Calculated properties

* NaSb in P21/c: r2SCAN+rVV10 shear modulus 11 GPa, Young's modulus 29 GPa